* PdTa4 in I4/m: MACE-MPA-0 (machine-learned potential) unit cell volume (10 atoms) 175.7 Å³, volume per atom 17.57 Å³
* USbBi in P4/nmm: PBEsol unit cell volume 163.6 Å³, number of formula units Z 2
* L21 SnTiRu2: HSEsol unit cell volume 235.8 Å³, number of formula units Z 4
* Al8Cu in I4/mmm: BEEF-vdW unit cell volume 283.8 Å³, number of formula units Z 2
* GaAlAsP in Pm: GFN1-xTB (tight binding) unit cell volume (8 atoms) 177.7 Å³, volume per atom 22.21 Å³
* Ge5Sn in Imm2: LAK unit cell volume 315.9 Å³, number of formula units Z 2
* SrMg2Sb2O8 in R-3: MACE-MPA-0 (machine-learned potential) unit cell volume (hexagonal axes, 39 atoms) 546.6 Å³
* Rh2TaHf3 in P4/mmm: PET-MAD-S 1.6 (machine-learned potential) unit cell volume (Z = 1) 108.4 Å³, volume per atom 18.07 Å³
* PbInBaH in P3m1: r2SCAN+rVV10 unit cell volume 108.2 Å³, number of formula units Z 1, volume per atom 27.04 Å³
* Ga2Ca5As4 in Cmce: PBEsol unit cell volume 1246 Å³, number of atoms in the cell 44
* pyrite-type copper diselenide: PET-OMAD-S (machine-learned potential) unit cell volume 220.2 Å³, number of atoms in the cell 12, volume per atom 18.35 Å³
* TaBa2Li3N4 in C2/c: r2SCAN+rVV10 unit cell volume 608.4 Å³, number of atoms in the cell 40
* Cu2Ga2SSe3 in P3m1: PBE+D3(BJ) unit cell volume (8 atoms) 163.9 Å³
* NaLi2Zr3Rh3Sn3 in Imm2: SG4 unit cell volume 404.0 Å³, number of atoms in the cell 24
* Au2As in Fm-3m: GAM unit cell volume (Z = 4) 264.3 Å³, volume per atom 22.03 Å³
* ZrGe4SiN8 in C2/m: rev-vdW-DF2 unit cell volume 300.8 Å³, number of atoms in the cell 28
* double perovskite ZrLa2MgO6: PBEsol unit cell volume 261.0 Å³, number of formula units Z 2
* NaSiBO4 in I-4: r2SCAN+rVV10 unit cell volume (14 atoms) 148.4 Å³, volume per atom 10.60 Å³
* Au4TiLa2O2 in Cmcm: r2SCAN unit cell volume 682.6 Å³, number of formula units Z 4
* GdIr4B4 in P42/n: r2SCAN unit cell volume (Z = 2) 230.0 Å³
* Na4SbNbAs4 in I222: PBE unit cell volume 580.7 Å³, number of atoms in the cell 20
* FeRuO3 in R3m: PBE unit cell volume (hexagonal axes, 15 atoms) 192.7 Å³, volume per atom 12.85 Å³
* AuAgK2S2 in C2/m: PET-OMat-S+D3(BJ) (machine-learned potential) unit cell volume (Z = 2) 310.3 Å³
* PSeCl in P2_1/c: HSE06+D3 unit cell volume (12 atoms) 309.0 Å³
* WCo2Sr3O9 in C2/m: r2SCAN+U unit cell volume (Z = 4) 725.4 Å³
* YAu2Si2 in I4/mmm: LDA unit cell volume (10 atoms) 177.2 Å³
* Hf2BiNaO6 in Fm-3m: r2SCAN+rVV10 unit cell volume (Z = 4) 536.6 Å³
* PtYP in P-6m2: r2SCAN unit cell volume (3 atoms) 57.09 Å³
* Ir3U in Pm-3m: PBE unit cell volume 66.28 Å³, number of formula units Z 1, volume per atom 16.57 Å³
* HfSnSi2O8 in I-4m2: MACE-MPA-0 (machine-learned potential) unit cell volume (Z = 2) 263.7 Å³
* NbTaP2 in Pc: PET-OMAD-S (machine-learned potential) unit cell volume 124.1 Å³, number of atoms in the cell 8, volume per atom 15.51 Å³
* In2ZnHfLi2 in I4mm: PBEsol unit cell volume (Z = 4) 420.4 Å³